Task: estimate the HSE06 result for substitutional chlorine on the oxygen site in rhombohedral InGaO$_3$ [No. 148].
Answer: transition level above valence band (+1/0) 3.40 eV and transition level below conduction band (+1/0) 0.02 eV

Q: What does r²SCAN give for a defect pair of a hafnium-site vacancy and substitutional titanium on the hafnium site in hafnon (HfSiO$_4$) (remark: the host may rearrange around Ti_Hf–v_Hf(+2); the host may rearrange around Ti_Hf–v_Hf(+1))?
A: The transition level above valence band (+2/+1) is -0.01 eV.

Q: What does HSE06 give for a defect pair of substitutional magnesium on the gallium site and substitutional chlorine on the oxygen site in beta-Ga$_2$O$_3$ [No. 12]?
A: The transition level above valence band (+1/0) is 0.48 eV and the transition level below conduction band (+1/0) is 3.70 eV.

Task: estimate the HSE06 result for a rhodium-on-zinc antisite in spinel ZnRh$_2$O$_4$.
Answer: transition level above valence band (0/-1) 2.64 eV and transition level below conduction band (0/-1) 0.26 eV

Task: estimate the r²SCAN result for In on Al's site in amorphous Al2SiO5 (mean over sites) (remark: the same calculation in HSE06 failed its lab check; a learned potential made the glass).
Answer: transition level above valence band (+1/0) -0.08 eV, transition level above valence band (0/-1) 3.71 eV, transition level above valence band (-1/-2) 3.31 eV and transition level above valence band (0/-2) 3.51 eV

Q: What does DD-RSH-CAM give for interstitial Hg in cinnabar-type HgSe [P3221] (remark: further charges may be stable)?
A: The transition level above valence band (+2/+1) is 1.42 eV, the transition level below conduction band (+2/+1) is 0.06 eV, the transition level above valence band (+1/0) is 1.47 eV and the transition level below conduction band (+1/0) is 0.01 eV.

Task: estimate the r2SCAN with HSE06 band edges result for substitutional oxygen on the arsenic site in monoclinic Ti$_2$RhIrAs$_2$ [No. 6] (1a site at (0.37, 0, 0.12)) (remark: further charges may be stable).
Answer: transition level above valence band (0/-1) 0.38 eV, transition level below conduction band (0/-1) 1.35 eV, transition level above valence band (-1/-2) 0.99 eV, transition level below conduction band (-1/-2) 0.73 eV, transition level above valence band (-2/-3) 1.27 eV and transition level below conduction band (-2/-3) 0.45 eV

Q: What does HSE06 give for substitutional boron on the silicon site in titanite-type CaAlSiO$_4$F?
A: The transition level above valence band (0/-1) is 1.55 eV and the transition level below conduction band (0/-1) is 5.72 eV.

Q: What does r2SCAN+rVV10 with HSE06 band edges give for substitutional magnesium on the yttrium site in monoclinic YBiSe$_3$ [No. 11]?
A: The transition level above valence band (0/-1) is 0.01 eV and the transition level below conduction band (0/-1) is 1.90 eV.

Q: What does HSE06 give for interstitial Ti in SrTiN2 [P4/nmm] (remark: further charges may be stable)?
A: The transition level above valence band (+4/+3) is 1.85 eV, the transition level below conduction band (+4/+3) is 0.11 eV, the transition level above valence band (+3/+2) is 1.89 eV, the transition level below conduction band (+3/+2) is 0.06 eV, the transition level above valence band (+2/+1) is 1.93 eV and the transition level below conduction band (+2/+1) is 0.03 eV.

Task: estimate the HSE06 result for a defect pair of substitutional phosphorus on the sulfur site and substitutional chlorine on the sulfur site in 2H-MoS$_2$ [No. 194].
Answer: transition level above valence band (0/-1) 1.38 eV and transition level below conduction band (0/-1) 0.06 eV

Q: What does DD-RSH-CAM give for an indium-on-strontium antisite in brownmillerite Sr$_2$In$_2$O$_5$ (remark: further charges may be stable)?
A: The transition level above valence band (+1/-1) is 3.23 eV and the transition level below conduction band (+1/-1) is 0.33 eV.

Q: What does HSE06 give for substitutional silicon on the vanadium site in columbite-type MgV$_2$O$_6$?
A: The transition level above valence band (+2/+1) is 0.88 eV, the transition level below conduction band (+2/+1) is 2.68 eV, the transition level above valence band (+1/0) is 1.08 eV, the transition level below conduction band (+1/0) is 2.48 eV, the transition level above valence band (0/-1) is 1.40 eV and the transition level below conduction band (0/-1) is 2.16 eV.

Q: What does DD-RSH-CAM give for substitutional potassium on the barium site in cubic Ba$_2$InTaO$_6$ [No. 225]?
A: The transition level above valence band (+1/0) is 1.11 eV, the transition level below conduction band (+1/0) is 6.04 eV, the transition level above valence band (0/-1) is 1.37 eV and the transition level below conduction band (0/-1) is 5.78 eV.

Task: estimate the HSE06 result for substitutional barium on the gold site in cubic Y$_3$Au$_3$Sb$_4$ [No. 220] (remark: further charges may be stable).
Answer: transition level above valence band (+1/0) 0.97 eV and transition level below conduction band (+1/0) 0.00 eV

Q: What does HSE06 give for Nb on Al's site in amorphous Zr2Al2O7 (mean over sites) (remark: this method failed its lab check; a learned potential made the glass)?
A: The transition level above valence band (+2/+1) is 3.34 eV, the transition level below conduction band (+2/+1) is 1.93 eV, the transition level above valence band (+1/0) is 4.13 eV, the transition level below conduction band (+1/0) is 1.14 eV, the transition level above valence band (0/-1) is 4.50 eV and the transition level below conduction band (0/-1) is 0.77 eV.

Q: What does HSE06 give for a native silicon interstitial in monoclinic Al$_4$SiO$_8$ [No. 12]?
A: The transition level above valence band (+4/+2) is 2.89 eV, the transition level below conduction band (+4/+2) is 3.74 eV, the transition level above valence band (+2/0) is 4.19 eV, the transition level below conduction band (+2/0) is 2.44 eV, the transition level above valence band (0/-1) is 5.87 eV and the transition level below conduction band (0/-1) is 0.76 eV.

Q: What does r2SCAN with HSE06 band edges give for Ta on Ca's site in Ca2Ta2O7 [C2/m]?
A: The transition level above valence band (+3/+2) is 3.85 eV, the transition level below conduction band (+3/+2) is 2.40 eV, the transition level above valence band (+2/+1) is 4.91 eV, the transition level below conduction band (+2/+1) is 1.34 eV, the transition level above valence band (+1/0) is 4.98 eV and the transition level below conduction band (+1/0) is 1.27 eV.

Task: estimate the DD-RSH-CAM result for a native strontium interstitial in orthorhombic SrThBr$_6$ [No. 51] (remark: further charges may be stable).
Answer: transition level above valence band (+2/+1) 4.27 eV and transition level below conduction band (+2/+1) 0.56 eV

Task: estimate the r2SCAN+rVV10 with HSE06 band edges result for substitutional germanium on the arsenic site in orthorhombic ScAsS$_3$ [No. 62] (remark: further charges may be stable).
Answer: transition level above valence band (+1/-1) 0.35 eV and transition level below conduction band (+1/-1) 1.25 eV

Q: What does DD-RSH-CAM give for hydrogen at an interstitial site in orthorhombic AgPS [No. 62] (remark: further charges may be stable)?
A: The transition level above valence band (+1/-1) is 0.65 eV and the transition level below conduction band (+1/-1) is 0.34 eV.

Task: estimate the HSE06 result for substitutional chlorine on the oxygen site in triclinic BaZnP$_2$O$_7$ [No. 2] (crystallographic site 2i, (x, y, z) = (0.3, 0.65, 0.43)).
Answer: transition level above valence band (+1/-1) 4.47 eV and transition level below conduction band (+1/-1) 2.03 eV

Q: What does HSE06 give for substitutional chromium on the gallium site in rhombohedral ordered Ga$_{0.5}$Al$_{0.5}$P [No. 160]?
A: The transition level above valence band (+1/0) is 0.32 eV, the transition level below conduction band (+1/0) is 1.94 eV, the transition level above valence band (0/-1) is 1.16 eV, the transition level below conduction band (0/-1) is 1.10 eV, the transition level above valence band (-1/-2) is 2.19 eV and the transition level below conduction band (-1/-2) is 0.07 eV.

Q: What does r2SCAN+rVV10 with HSE06 band edges give for Mo on Nb's site in Au3NbTe4 [P-43m]?
A: The transition level above valence band (+1/0) is 0.73 eV, the transition level below conduction band (+1/0) is 0.85 eV, the transition level above valence band (0/-1) is 1.11 eV and the transition level below conduction band (0/-1) is 0.47 eV.

Q: What does HSE06 give for substitutional magnesium on the aluminum site in monoclinic Cs$_3$Al$_2$Sb$_3$ [No. 11] (remark: further charges may be stable)?
A: The transition level above valence band (+1/0) is 0.10 eV, the transition level below conduction band (+1/0) is 1.16 eV, the transition level above valence band (0/-1) is 0.20 eV and the transition level below conduction band (0/-1) is 1.06 eV.

Q: What does HSE06 give for a native oxygen interstitial in monoclinic GeTa$_2$O$_6$ [No. 9]?
A: The transition level above valence band (+2/0) is 1.18 eV, the transition level below conduction band (+2/0) is 2.12 eV, the transition level above valence band (0/-2) is 2.34 eV and the transition level below conduction band (0/-2) is 0.96 eV.

Q: What does HSE06 give for a native hydrogen interstitial in hexagonal PrErH$_2$Cl$_4$ [No. 187] (remark: 4f levels left out)?
A: The transition level above valence band (+1/-1) is 3.57 eV and the transition level below conduction band (+1/-1) is 1.43 eV.

Q: What does r2SCAN with HSE06 band edges give for substitutional dysprosium on the barium site in cubic BaZrO$_3$ (remark: further charges may be stable; 4f levels left out)?
A: The transition level above valence band (+1/0) is 4.69 eV and the transition level below conduction band (+1/0) is 0.00 eV.

Task: estimate the r²SCAN result for substitutional oxygen on the carbon site in 3C-SiC [No. 216].
Answer: transition level above valence band (+2/+1) 1.44 eV and transition level above valence band (+1/0) 1.74 eV

Task: estimate the r2SCAN with HSE06 band edges result for interstitial O in La6MoO12 [R-3].
Answer: transition level above valence band (+2/0) 0.98 eV, transition level below conduction band (+2/0) 2.74 eV, transition level above valence band (0/-2) 1.81 eV and transition level below conduction band (0/-2) 1.91 eV

Q: What does HSE06 give for P on S's site in 2H-SnS2 [P-3m1] (remark: further charges may be stable)?
A: The transition level above valence band (+3/+1) is 1.08 eV, the transition level below conduction band (+3/+1) is 1.32 eV, the transition level above valence band (+1/-1) is 1.17 eV and the transition level below conduction band (+1/-1) is 1.23 eV.

Task: estimate the r2SCAN with HSE06 band edges result for substitutional manganese on the hafnium site in monoclinic Hf$_3$O$_3$N$_2$ [No. 8] (2a site at (0.05, 0, 0.68)).
Answer: transition level above valence band (+3/+2) 0.11 eV, transition level below conduction band (+3/+2) 4.32 eV, transition level above valence band (+2/+1) 0.32 eV, transition level below conduction band (+2/+1) 4.11 eV, transition level above valence band (+1/0) 0.64 eV and transition level below conduction band (+1/0) 3.79 eV